DFT results

We ran r2SCAN on TbMgNi intermetallic (Cmcm, no. 63) and found that its vibrational free energy (50 K) is 25 meV/atom, its vibrational free energy (100 K) is 20 meV/atom, its vibrational free energy (200 K) is -3 meV/atom, its vibrational free energy (298 K) is -38 meV/atom, its vibrational free energy (600 K) is -186 meV/atom and its vibrational free energy (1000 K) is -444 meV/atom.
When K₂PdAs₂ (potassium palladium arsenide) (Cmcm, no. 63) is calculated with r2SCAN+rVV10, the vibrational free energy (50 K) is 22 meV/atom, the vibrational free energy (100 K) is 16 meV/atom, the vibrational free energy (200 K) is -11 meV/atom, the vibrational free energy (298 K) is -49 meV/atom, the vibrational free energy (600 K) is -209 meV/atom and the vibrational free energy (1000 K) is -480 meV/atom.
When K₂Co(HPO₃)₂·2H₂O (C2/m, no. 12) is calculated with r2SCAN+U, the vibrational free energy (50 K) is 145 meV/atom, the vibrational free energy (100 K) is 143 meV/atom, the vibrational free energy (200 K) is 133 meV/atom, the vibrational free energy (298 K) is 118 meV/atom, the vibrational free energy (600 K) is 44 meV/atom and the vibrational free energy (1000 K) is -101 meV/atom.
When Co₅MnSe₈ (cobalt manganese selenide) (F4̄3m, no. 216) is calculated with r2SCAN, the vibrational free energy (50 K) is 36 meV/atom, the vibrational free energy (100 K) is 33 meV/atom, the vibrational free energy (200 K) is 18 meV/atom, the vibrational free energy (298 K) is -8 meV/atom, the vibrational free energy (600 K) is -129 meV/atom and the vibrational free energy (1000 K) is -349 meV/atom.
When Li₂BeSiO₄ (C222₁, no. 20) is calculated with r2SCAN, the vibrational free energy (50 K) is 97 meV/atom, the vibrational free energy (100 K) is 97 meV/atom, the vibrational free energy (200 K) is 93 meV/atom, the vibrational free energy (298 K) is 84 meV/atom, the vibrational free energy (600 K) is 27 meV/atom and the vibrational free energy (1000 K) is -101 meV/atom.
We ran r2SCAN+rVV10 on wurtzite AlSb (P63mc) and found that its vibrational free energy (50 K) is 36 meV/atom, its vibrational free energy (100 K) is 32 meV/atom, its vibrational free energy (200 K) is 13 meV/atom, its vibrational free energy (298 K) is -15 meV/atom, its vibrational free energy (600 K) is -145 meV/atom and its vibrational free energy (1000 K) is -376 meV/atom.
When Nowotny–Juza LiZnN is calculated with r2SCAN, the vibrational free energy (50 K) is 68 meV/atom, the vibrational free energy (100 K) is 66 meV/atom, the vibrational free energy (200 K) is 59 meV/atom, the vibrational free energy (298 K) is 44 meV/atom, the vibrational free energy (600 K) is -37 meV/atom and the vibrational free energy (1000 K) is -201 meV/atom.
We ran r2SCAN on MgHf₃N₄ (magnesium hafnium nitride) (Pm3̄m, no. 221) and found that its vibrational free energy (50 K) is 65 meV/atom, its vibrational free energy (100 K) is 64 meV/atom, its vibrational free energy (200 K) is 55 meV/atom, its vibrational free energy (298 K) is 38 meV/atom, its vibrational free energy (600 K) is -48 meV/atom and its vibrational free energy (1000 K) is -219 meV/atom.
We ran r2SCAN on NaIO₃ (Pnma, no. 62) and found that its vibrational free energy (50 K) is 59 meV/atom, its vibrational free energy (100 K) is 56 meV/atom, its vibrational free energy (200 K) is 43 meV/atom, its vibrational free energy (298 K) is 21 meV/atom, its vibrational free energy (600 K) is -83 meV/atom and its vibrational free energy (1000 K) is -277 meV/atom.
We ran r2SCAN+rVV10 on CsAuS3 (C2/c) and found that its vibrational free energy (50 K) is 29 meV/atom, its vibrational free energy (100 K) is 22 meV/atom, its vibrational free energy (200 K) is -5 meV/atom, its vibrational free energy (298 K) is -42 meV/atom, its vibrational free energy (600 K) is -199 meV/atom and its vibrational free energy (1000 K) is -466 meV/atom.
We ran r2SCAN+U on NiMnTeO6 (P42nm) and found that its vibrational free energy (50 K) is 76 meV/atom, its vibrational free energy (100 K) is 76 meV/atom, its vibrational free energy (200 K) is 70 meV/atom, its vibrational free energy (298 K) is 57 meV/atom, its vibrational free energy (600 K) is -15 meV/atom and its vibrational free energy (1000 K) is -164 meV/atom.
When LiInMo3O8 (P3m1) is calculated with r2SCAN+U, the vibrational free energy (50 K) is 77 meV/atom, the vibrational free energy (100 K) is 76 meV/atom, the vibrational free energy (200 K) is 70 meV/atom, the vibrational free energy (298 K) is 57 meV/atom, the vibrational free energy (600 K) is -15 meV/atom and the vibrational free energy (1000 K) is -165 meV/atom.